compound	space group	theory	result
CuNbW2S6 (copper niobium tungsten sulfide)	Amm2, orthorhombic	DFT (PBE)	cell volume V (20 atoms) 403.0 Å³
Sc2Ga3AlN6	Cmmm	DFT (r2SCAN)	cell volume V (Z = 2) 239.8 Å³; volume per atom 9.992 Å³
ZnHfN2 (zinc hafnium nitride)	Pna21, orthorhombic	DFT (r2SCAN)	cell volume V (16 atoms) 213.9 Å³
InGa6P4Sb3	Cm, monoclinic	DFT (r2SCAN)	cell volume V 681.3 Å³; number of formula units Z 2